{"compound": "SrCu2AgSb2", "space_group": "P-3m1", "method": "r2SCAN", "E_above_hull [meV atom⁻¹]": 87, "energy of cohesion [eV per atom]": 3.28, "electronic density of states at the Fermi level N(E_F) [per eV per atom]": 0.48, "γ_bare [mJ/(mol K²)]": 6.78, "density [g/cm³]": 7.07, "ΔH_f (incl. SOC) [eV per atom]": -0.353}
{"compound": "FeCo7", "space_group": "Fmmm", "method": "r2SCAN", "E_above_hull [meV atom⁻¹]": 48, "energy of cohesion [eV per atom]": 4.73, "electronic density of states at the Fermi level N(E_F) [per eV per atom]": 0.59, "γ_bare [mJ/(mol K²)]": 11.20, "density [g/cm³]": 8.88}
{"compound": "ScMgAgSn", "space_group": "Pmmm", "method": "r2SCAN", "E_above_hull [meV atom⁻¹]": 57, "energy of cohesion [eV per atom]": 3.36, "electronic density of states at the Fermi level N(E_F) [per eV per atom]": 0.41, "γ_bare [mJ/(mol K²)]": 3.84, "density [g/cm³]": 5.95, "ΔH_f (incl. SOC) [eV per atom]": -0.396}
{"compound": "amorphous Zn0.32Al0.25In0.25Zr0.18O1.43", "method": "r²SCAN+rVV10", "remark": "a learned potential made the glass", "phonon entropy at 300 K [k_B per atom]": 2.41, "ZPVE [meV atom⁻¹]": 68.6}
{"compound": "Pd5AgAl6", "space_group": "P2/m", "method": "r2SCAN", "E_above_hull [meV atom⁻¹]": 49, "energy of cohesion [eV per atom]": 4.49, "electronic density of states at the Fermi level N(E_F) [per eV per atom]": 0.27, "γ_bare [mJ/(mol K²)]": 7.7, "density [g/cm³]": 7.66}
{"compound": "NiAg2Ir4", "space_group": "Cm", "method": "PBEsol+DMFT", "Sommerfeld parameter γ [mJ/(mol K²)]": 21.427}
{"compound": "Rb", "space_group": "I4/mmm", "method": "r2SCAN", "E_above_hull [meV atom⁻¹]": 0.0, "energy of cohesion [eV per atom]": 0.75, "electronic density of states at the Fermi level N(E_F) [per eV per atom]": 0.84, "γ_bare [mJ/(mol K²)]": 1.98, "density [g/cm³]": 1.50, "lab value": "Rb (bcc, Im-3m): cohesive energy = 19.5 kcal/mol (heat of sublimation); Rb (body-centered cubic, Im-3m): density = 1.532 g/cm³; Rb (phase not stated): Sommerfeld coefficient = 2.43 mJ/(mol K²) (rough value, low-temperature heat capacity)"}
{"compound": "YAg6O8Cl", "space_group": "Fm-3m", "method": "r2SCAN", "E_above_hull [meV atom⁻¹]": 0.0, "energy of cohesion [eV per atom]": 3.64, "electronic density of states at the Fermi level N(E_F) [per eV per atom]": 0.60, "γ_bare [mJ/(mol K²)]": 22.6, "density [g/cm³]": 6.17}
{"compound": "MnFe3Al4", "space_group": "P4/mmm", "method": "r2SCAN", "constant-volume heat capacity at 50 K [J/(mol K)]": 20.8, "constant-volume heat capacity at 100 K [J/(mol K)]": 82.4, "constant-volume heat capacity at 200 K [J/(mol K)]": 152.0, "constant-volume heat capacity at 298 K [J/(mol K)]": 175.2, "constant-volume heat capacity at 600 K [J/(mol K)]": 192.8, "constant-volume heat capacity at 1000 K [J/(mol K)]": 196.8}
{"compound": "Ti5Si", "space_group": "R32", "system": "element: Ti", "method": "a learned potential, harmonic, on a structure that the potential relaxed and DFT didn't", "MLIP ratio of the top to the bottom of the first phonon gap (1 if gapless)": 1.02, "ZPE (MLIP) [meV atom⁻¹]": 42.3, "MLIP vibrational entropy S_vib at 298 K [J/(mol K)]": 152.4, "average vibrational frequency of Ti from a machine-learning potential [cm^-1]": 220, "one-dimensional root-mean-square displacement of titanium at 298 K (MLIP) [angstrom]": 0.073}
{"compound": "Cu4Au3Zn", "space_group": "Immm", "method": "r2SCAN", "E_above_hull [meV atom⁻¹]": 3, "energy of cohesion [eV per atom]": 3.51, "electronic density of states at the Fermi level N(E_F) [per eV per atom]": 0.28, "γ_bare [mJ/(mol K²)]": 5.28, "density [g/cm³]": 13.44, "ΔH_f (incl. SOC) [eV per atom]": -0.106}
{"compound": "Ni2Al3 with 2/8 of the Ni sublattice occupied by Zn and 5/12 of the Al sublattice by Sb", "method": "r2SCAN", "remark": "it fails the test of stability", "volumetric change from elements to compound [%]": -5.46, "formation energy (E_form) [eV/atom]": -0.2680, "energy relative to competing phases [eV/atom]": 0.1792}